Zr₂CaO₅ [P2₁/c]; r2SCAN with independent particles and HSE06's gap, where absorption reaches 1 per μm (remark: 0.41 eV above the gap); optical absorption edge taken at α = 1 μm⁻¹: 5.37 eV
SnTi₂CaO₆ [Pmn2₁], gap: G0W0, wavelength: 633, thickness: 500; r2SCAN with independent particles and G0W0's gap, where absorption reaches 1 per μm (remark: 0.54 eV above the gap); optical absorption edge taken at α = 1 μm⁻¹: 3.21 eV
YHfZrPt2AuSb4 [I212121]; r2SCAN with independent particles and HSE06's gap, where absorption reaches 1 per μm (remark: by direct transitions alone, 0.19 eV above the indirect gap); optical absorption edge taken at α = 1 μm⁻¹: 1.01 eV